Simulation summary

crystal  symmetry  functional  result
Cd2Se3Te2Zn3  No. 8  r2SCAN meta-GGA  cell volume 546.6 Å³; number of atoms in the cell 20
Cu4RbS3  No. 123  r2SCAN meta-GGA  unit cell volume 143.7 Å³; number of atoms in the cell 8; volume per atom 17.96 Å³
In2K2O7V2  No. 1  PBE+U  unit cell volume 188.0 Å³; number of formula units Z 1; volume per atom 14.46 Å³
PPa2Sb  No. 166  r2SCAN meta-GGA  cell volume V (hexagonal axes) 304.8 Å³; number of atoms in the cell 12; volume per atom 25.40 Å³
Au7Pt3  No. 38  PET-OMat-S (machine-learned potential)  cell volume V (20 atoms) 343.1 Å³
ThCr2Si2-type As2BaPd2  -  HSE06 hybrid DFT  unit cell volume (Z = 2) 209.1 Å³; volume per atom 20.91 Å³
BaSnSr  No. 216  r2SCAN meta-GGA  volume of the conventional unit cell 558.0 Å³; number of atoms in the cell 12
wurtzite GaAs  P63mc  GGA-PBE  unit cell volume 94.89 Å³; number of formula units Z 2
FK2MnP  No. 129  r2SCAN meta-GGA  volume of the conventional unit cell 440.4 Å³; number of atoms in the cell 20; volume per atom 22.02 Å³
AlIn3N4  No. 160  CHGNet 0.3.0 (machine-learned potential)  unit cell volume (hexagonal axes) 351.8 Å³; number of formula units Z 3; volume per atom 14.66 Å³
SSe7Zr4  No. 6  rev-vdW-DF2  conventional cell volume 303.2 Å³; number of formula units Z 1; volume per atom 25.27 Å³
Sc3GeS2  Immm  r2SCAN meta-GGA  unit cell volume (Z = 2) 226.1 Å³; volume per atom 18.84 Å³
HLiTe  No. 40  optPBE-vdW  volume of the unit cell (Z = 4) 283.7 Å³
K2UO4  I4/mmm  MACE-MPA-0 (machine-learned potential)  unit cell volume (14 atoms) 257.2 Å³
CuPt-ordered Ga2PAs  R3m  SevenNet-0 (machine-learned potential)  unit-cell volume (hexagonal axes) 266.3 Å³; number of formula units Z 3
Au3Br6Cs2K  No. 12  GGA-PBEsol  unit cell volume 1218 Å³; number of atoms in the cell 24